Simulation summary

## osbornite (TiN)
DFT (PBE) results
volume of the conventional unit cell (Z = 4): 76.88 Å³

## NbTiSi4 (space group F222)
PET-OMat-S (machine-learned potential) results
unit-cell volume (Z = 4): 347.9 Å³
volume per atom: 14.50 Å³

## FeCoPd2 (space group Fm-3m)
BLYP results
unit cell volume: 234.5 Å³
number of formula units Z: 4

## BiAsSe4 (space group #88)
DFT (PBEsol) results
unit cell volume (24 atoms): 622.0 Å³

## Pb2WO5 (space group #12)
hybrid DFT (HSE06) results
cell volume (Z = 4): 585.3 Å³

## B2 LaMg (space group #221)
DFT (PBE) results
unit cell volume (Z = 1): 62.35 Å³

## Cr2As (space group P4/nmm)
DFT (PBEsol) results
remark: doubtful
unit cell volume: 76.17 Å³
number of atoms in the cell: 6

## GaAlNP (space group #160)
MACE-MPA-0 (machine-learned potential) results
unit cell volume (hexagonal axes): 190.7 Å³
number of formula units Z: 3

## TiIr2 (space group #12)
DFT (PBEsol) results
unit-cell volume (Z = 4): 171.8 Å³

## FeNb5O14 (space group #12)
DFT (r2SCAN) results
volume of the conventional unit cell: 1090 Å³
number of atoms in the cell: 80

## SrCo2Ge2 (space group #139)
DFT (r2SCAN) results
unit cell volume (10 atoms): 174.6 Å³
volume per atom: 17.46 Å³

## Y2Sb4O8BrCl (space group #139)
DFT (PBEsol) results
volume of the unit cell: 495.8 Å³
number of formula units Z: 2
volume per atom: 15.50 Å³

## Mg5Pb (space group #189)
DFT (PBEsol) results
unit cell volume (Z = 1): 140.4 Å³

## AgInSe2 (space group Ama2)
DFT (r2SCAN) results
unit cell volume (Z = 8): 902.1 Å³

## Tl2Ca2Te3 (space group #166)
r2SCAN+rVV10 results
unit cell volume (hexagonal axes): 703.5 Å³
number of atoms in the cell: 21

## RbKTl2In4Te4 (space group #12)
DFT (PBEsol) results
unit cell volume: 785.1 Å³
number of formula units Z: 2
volume per atom: 32.71 Å³

## W4NbMoGe4Si8 (space group Amm2)
DFT (PBEsol) results
cell volume: 505.4 Å³
number of atoms in the cell: 36

## Ta5W2 (space group R-3m)
DFT (r2SCAN) results
unit-cell volume (hexagonal axes): 364.1 Å³
number of atoms in the cell: 21

## BaBeSiO4 (space group #8)
DFT (r2SCAN) results
cell volume (Z = 2): 191.4 Å³
volume per atom: 13.67 Å³

## Sr2MgZr3N6 (space group #12)
DFT (r2SCAN) results
unit cell volume (Z = 2): 331.0 Å³

## Cu2MgSnS2Se2 (space group #5)
SevenNet-l3i5 (machine-learned potential) results
volume of the unit cell: 366.2 Å³
number of atoms in the cell: 16

## La3Cu4Ge4 (space group #217)
DFT (r2SCAN) results
unit cell volume (22 atoms): 443.9 Å³
volume per atom: 20.18 Å³

## LaPdZnGe2 (space group #119)
PET-OMAD-S (machine-learned potential) results
cell volume V (Z = 2): 188.2 Å³

## KNa13Ra7Ba14Hg7As14S14 (space group #143)
DFT (r2SCAN) results
cell volume V (70 atoms): 2274 Å³

## In3AsSb2 (space group #156)
SevenNet-0 (machine-learned potential) results
unit-cell volume: 205.1 Å³
number of formula units Z: 1
volume per atom: 34.18 Å³

## Al2NP (space group R3m)
PBE+D3(BJ) results
unit cell volume (hexagonal axes, Z = 3): 178.4 Å³
volume per atom: 14.87 Å³

## Ta11Nb2Cr6Fe7 (space group #166)
DFT (PBE) results
unit cell volume (hexagonal axes, 78 atoms): 1151 Å³
volume per atom: 14.76 Å³

## TiMn3Sb4 (space group P63/mmc)
DFT (r2SCAN) results
volume of the unit cell (16 atoms): 345.0 Å³

## orthorhombic CoTe2 (space group Pnnm)
rev-vdW-DF2 results
volume of the conventional unit cell (Z = 2): 130.0 Å³

## LuAlO2F2 (space group #15)
DFT (r2SCAN) results
conventional cell volume: 258.0 Å³
number of atoms in the cell: 24

## Tl2Te3 (space group #15)
DFT (r2SCAN) results
conventional cell volume: 696.0 Å³
number of atoms in the cell: 20

## Ni3S2 (space group #155)
DFT (LDA) results
unit cell volume (hexagonal axes, 15 atoms): 187.2 Å³
volume per atom: 12.48 Å³